| compound | symmetry | theory | result |
|---|---|---|---|
| PdLa2SiO6 | C2/m | r²SCAN | volume of the conventional unit cell 1091 Å³; number of formula units Z 8; volume per atom 13.64 Å³ |
| Hf6Ga2C | P4/mmm | r²SCAN | cell volume 166.5 Å³; number of formula units Z 1 |
| Al5N3As2 | R3m | PBEsol | cell volume V (hexagonal axes, Z = 3) 424.3 Å³; volume per atom 14.14 Å³ |
| perovskite SnCaO3 | - | r²SCAN | cell volume (20 atoms) 247.4 Å³ |
| pyrochlore Rh2Pb2O7 | - | SCAN | unit-cell volume 1050 Å³; number of atoms in the cell 88; volume per atom 11.93 Å³ |
| CuCr3N | Pm-3m | PET-OMat-S (machine-learned potential) | cell volume V 54.10 Å³; number of formula units Z 1; volume per atom 10.82 Å³ |
| AlNb4GeC2 | P-6m2 | r²SCAN | volume of the conventional unit cell 115.7 Å³; number of atoms in the cell 8 |
| Ge3Si3C2 | P3m1 | LDA | conventional cell volume 118.7 Å³; number of formula units Z 1 |